DFT results

We ran r2SCAN on trigonal O8RbS2Sc [P-3m1] and found that its field gradient Vzz (Rb) is 1.48 ×10²¹ V/m², its field gradient's asymmetry (Rb) is 0.00, its quadrupole coupling size (Rb) is 4.78 MHz, its highest NQR line (Rb) is 2.39 MHz, its field gradient Vzz (Sc) is 0.174 ×10²¹ V/m² and its field gradient's asymmetry (Sc) is 0.00.
When orthorhombic La2LiRbTe4 [Cmcm] is calculated with r²SCAN+rVV10, the band centre from the valence band top (filled shells, Te 5s) is -9.69 eV, the electrons per atom (filled shells, Te 5p) is 4.8 and the band centre from the valence band top (filled shells, Te 5p) is -1.30 eV.
When monoclinic AsLaP4 [P2_1/m] is calculated with r2SCAN, the mean on site force constant (La) is 112 N/m, the mean on site force constant (As) is 138 N/m and the mean on site force constant (P) is 191 N/m.
When BaIrIn2 [Cmcm] is calculated with HSE06, the density of states within about 0.2 eV of the Fermi level is 0.422 states/eV per atom.
We ran r²SCAN+U on trigonal O8RbUV2 [P-3m1] and found that its volume is 19 Å³ per atom.
We ran HISS on tetragonal CoCrPd2 [P4/mmm] (remark: doubtful: it relaxed to a cell whose proportions differ from the given one's by over 8%) and found that its lowest optical phonon at the zone centre (negative if imaginary) is 104.8 cm⁻¹.
We ran HSE06 on FrScO2 [I-42d] and found that its lowest optical phonon at the zone centre (negative if imaginary) is 40.38 cm⁻¹.
We ran r2SCAN on tetragonal CaSr2Zn [P4mm] and found that its calculated band gap is 0.0 eV.
When monoclinic Ba2O2RuSe2 [C2/m] (for T = 300 K) is calculated with r2SCAN, the median free path (heat carriers) is 24 nm, the median speed (heat carriers) is 2.0 km/s and the median lifetime (heat carriers) is 12 ps.
When monoclinic CaO5Ti2 [C2] is calculated with r2SCAN, the gap slope with pressure is -19.6 meV/GPa, the calculated gap slope with log volume is 2.79 eV, the calculated least direct gap slope with log volume is 2.28 eV and the hydrostatic bulk modulus is 142 GPa.
We ran r²SCAN with HSE06 band edges on O vacancy in cotunnite HfO2 [Pnma] (site 4c at 0.48 0.25 0.84) (remark: further charges may be stable) and found that its transition level above valence band (+2/+1) is 3.63 eV, its transition level below conduction band (+2/+1) is 1.35 eV, its transition level above valence band (+1/0) is 3.66 eV and its transition level below conduction band (+1/0) is 1.32 eV.
We ran r2SCAN on tetragonal SSbU [P4/nmm] and found that its resistivity times mean free path along worst axis is 235 ×10⁻¹⁶ Ω m² and its spin polarisation of current is -64 %.